1. CoMgPd6 (P4/mmm, No. 123): r2SCAN meta-GGA average Bader volume of Mg 5.3 Å^3, average Bader volume of Co 11.0 Å^3, average Bader volume of Pd 16.9 Å^3
2. C4H2O4N2 (P21/c, No. 14): r²SCAN+rVV10 shear modulus 14.2 GPa, modulus of elasticity 35.9 GPa, Poisson ratio 0.26, density ρ 2.08 g/cm3, inverse volume compressibility 25.1 GPa, universal anisotropy index A^U 2.7